orthorhombic Ho1 Ir1 Si1 (space group No. 62) by DFT (r2SCAN) → bare Drude plasma energy 2.73 eV, smallest principal Drude plasma energy ħω_p 2.26 eV, lowest-energy plasmon 18.14 eV, total solar absorptance of an opaque surface 53 %, luminous transmittance T_lum for a 10 nm thin film 32 %, spectral width of the hyperbolic regime 0.00 eV
cubic Ga1 In7 P8 (space group No. 216), Mg_{In}, Wyckoff site 24g, x = 0.0, y = 0.25, z = 0.25, growth conditions minimizing the defect's E_form by r2SCAN+rVV10 with HSE06 band edges → defect formation energy at mid-gap 0.52 eV
orthorhombic Ce1 Na5 Se4 (space group No. 71) by r2SCAN+rVV10 shifted to the HSE06 gap → refractive index in the long-wavelength limit 1.93, ε_inf 3.73, n at 589 nm 1.99, long-wavelength refractive-index anisotropy 0.044, refractive-index anisotropy at 589 nm 0.051, V-number 21
triclinic Ag1 F6 Sn1 (space group No. 2) by DFT (r2SCAN) → separation of the two highest valence bands in the VBM spin channel 0.27 eV
tetragonal Bi1 La14 Mg1 (space group No. 123), Bi_{La} (q = 0) (site 4 of 5), 32 atoms per supercell by DFT (r2SCAN) → mean radial displacement of the defect's first coordination shell (positive outward) -0.091 Å, maximum host-atom displacement 0.136 Å
Li3N (10-10) (P6/mmm) with a TiW (110) (Fd-3m) [bcc (110)] overlayer by r2SCAN+rVV10 (remark: this method failed a lab check: work of separation) → ideal work of separation 1.67 J m⁻²
tetragonal Ag7 Cu2 (space group No. 139) by DFT (r2SCAN) → NN Cu–Ag separation 2.68 Å, shortest Ag–Ag distance 2.90 Å
Ca2IrSn8 (space group P4/mmm) by DFT (r2SCAN) → Ca 3d partial density of states at the Fermi level per eV per Ca atom 0.17, Ir 5d partial density of states at the Fermi level per eV per Ir atom 0.22, Sn 5s partial density of states at the Fermi level per eV per Sn atom 0.050, Sn 5p partial density of states at the Fermi level per eV per Sn atom 0.20
FeCuSb (space group P4/nmm) by DFT (r2SCAN) → Fe 3d partial density of states at the Fermi level per eV per Fe atom 0.52, Cu 3d partial density of states at the Fermi level per eV per Cu atom 0.13, Sb 5s partial density of states at the Fermi level per eV per Sb atom 0.041, Sb 5p partial density of states at the Fermi level per eV per Sb atom 0.34
SrAu2Bi3 (space group C2/m) by r2SCAN+rVV10 → mean Bader charge on strontium atoms 1.39 e, mean Bader charge on gold atoms -0.85 e, mean Bader charge on bismuth atoms 0.10 e
monoclinic Ba2 Cu2 In1 (space group No. 15) by DFT (r2SCAN) → density of states at the Fermi level 0.65 per eV per atom
Ba4GdTc3O12 (space group C2/m) by DFT (r2SCAN) → total magnetic moment per atom 0.0 μB/atom
orthorhombic Hf2 N2 S1 (space group No. 71), V_{S} by DD-RSH-CAM (remark: further charges may be stable) → (+/2+) double donor level above the valence band 1.65 eV, (+/2+) double donor level below the conduction band 1.88 eV, (0/+) donor level above the valence band 2.21 eV, (0/+) donor level below the conduction band 1.31 eV, (-/0) acceptor level above the valence band 3.12 eV, (-/0) acceptor level below the conduction band 0.40 eV
tetragonal La1 Rh2 Sn2 (space group No. 129) by DFT (r2SCAN) → NN Rh–Sn separation 2.59 Å, NN La–Rh separation 3.44 Å
amorphous lanthanum-hafnium-oxygen (18.2 at.% La, 18.2 at.% Hf and 63.6 at.% O), W_{Hf} by hybrid DFT (HSE06) (remark: this method missed its lab check; a learned potential made the glass) → σ[ε_vert(+2→+1) − E_VBM] over sites 0.20 eV, σ[ε_vert(+1→+2) − E_VBM] over sites 0.17 eV, σ[ε_vert(+1→0) − E_VBM] over sites 0.20 eV, σ[ε_vert(0→+1) − E_VBM] over sites 0.17 eV, σ[ε_vert(0→-1) − E_VBM] over sites 0.14 eV, σ[ε_vert(-1→0) − E_VBM] over sites 0.25 eV
SrFI/BiITe van der Waals heterostructure by r2SCAN+rVV10 with HSE06 band edges → ΔEc (SrFI relative to BiITe) 2.82 eV
BaC4O4 (space group I4/mcm) by DFT (r2SCAN) → distance to the convex hull 320 meV/atom, cohesive energy of the solid 6.14 eV atom⁻¹, volumetric mass density 3.29 g/cm3
monoclinic Ni1 O4 Te1 (space group No. 10) by r2SCAN+U+rVV10 → total magnetic moment per atom 0.0 μB/atom
orthorhombic Au1 Ba1 Te3 Y1 (space group No. 63) by r2SCAN+rVV10 → Pugh's ratio B/G 2.25, speed of sound (longitudinal) 3.10 km s⁻¹, shear wave velocity 1.64 km s⁻¹, mean sound speed 1.83 km s⁻¹, Debye temp. 173 K, minimum lattice thermal conductivity κ_min 0.36 W/(m K)
hexagonal Ga1 Ni6 Pt1 (space group No. 187) by r2SCAN + SOC → MCA constant -1.41 MJ/m³, magnetic anisotropy ΔE -0.12 meV per magnetic atom, total spin magnetisation (μ₀M_spin) 0.46 T
CdF2 (111)/Pd (111) interface by r2SCAN+rVV10 with HSE06 band edges → barrier height ΦBn 1.11 eV
tetragonal Ba1 Ga1 Hg1 Li1 Po4 (space group No. 82) by HSE06+D3 → total magnetic moment per atom 0.0 μB/atom
cubic BAs (space group F-43m), C on As's site next to Si on B's site by DFT (r2SCAN) → Eb for (C_{As}–Si_{B}) (q = 0) from C_{As} (q = -1) + Si_{B} (q = +1) (energy cost of separating the pair) 1.58 eV
monoclinic Fe1 Ge1 S1 (space group No. 14) by r2SCAN + SOC (remark: The undoped crystal's own electrons and holes change the coefficient by 10 μV/K or more up to 10¹⁹ per cm³ at 600 K and up to 10²⁰ at 900 K, and the second set's often at heavier doping and lower temperature too. Those values, of which some even have their sign reversed, hang on the gap, and on giving electrons and holes the same relaxation time. r2SCAN usually makes a gap too narrow) → undoped electrical conductivity over relaxation time at 300 K 0.00025 ×10¹⁸ per Ω m s, undoped electrical conductivity over relaxation time at 600 K 0.11 ×10¹⁸ per Ω m s, undoped electrical conductivity over relaxation time at 900 K 0.93 ×10¹⁸ per Ω m s